DFT results

Task: estimate the DFT (PBEsol) result for Al$_5$Zn$_2$Sc$_6$Li$_5$ (space group P4/mmm).
Answer: cell volume V 329.4 Å³ and number of atoms in the cell 18

Q: What does DFT (PBE) give for BiBa$_4$P (space group Cmcm)?
A: The volume of the conventional unit cell (Z = 4) is 988.4 Å³.

Q: What does rev-vdW-DF2 give for orthorhombic calcium zirconium trioxide (space group Pnma)?
A: The unit cell volume is 258.2 Å³ and the number of formula units Z is 4.

Q: What does SevenNet-0 (machine-learned potential) give for Zn$_2$MgS$_3$ (space group Pmm2)?
A: The unit cell volume is 254.2 Å³ and the number of formula units Z is 2.

Task: estimate the DFT (PBEsol) result for Hg2PdCu3 (space group P-3m1).
Answer: unit cell volume 88.16 Å³ and number of atoms in the cell 6

Q: What does r2SCAN meta-GGA give for hexagonal tungsten silicide (space group P6$_2$22)?
A: The unit-cell volume is 120.1 Å³, the number of atoms in the cell is 9 and the volume per atom is 13.34 Å³.

Q: What does r2SCAN meta-GGA give for Ta2Co3Si (space group P63/mmc)?
A: The unit cell volume is 149.9 Å³, the number of formula units Z is 2 and the volume per atom is 12.49 Å³.

Q: What does HSE06 hybrid DFT give for Al$_5$Ga$_3$O$_{12}$ (space group Pm)?
A: The unit-cell volume is 194.4 Å³ and the number of formula units Z is 1.

Task: estimate the r2SCAN+U result for MnPO$_4$ (manganese(III) orthophosphate) (space group C2/c).
Answer: conventional cell volume 264.7 Å³, number of formula units Z 4 and volume per atom 11.03 Å³

Task: estimate the r2SCAN meta-GGA result for Ga$_3$PdCa$_2$ (space group Cm).
Answer: unit cell volume 247.8 Å³, number of atoms in the cell 12 and volume per atom 20.65 Å³

Q: What does PET-OMat-S (machine-learned potential) give for InTlCuAgTe$_4$ (space group I$\bar{4}$)?
A: The cell volume is 538.8 Å³ and the number of formula units Z is 2.

Task: estimate the r2SCAN meta-GGA result for BiLi$_5$O (space group P4/mmm).
Answer: cell volume V (Z = 1) 120.9 Å³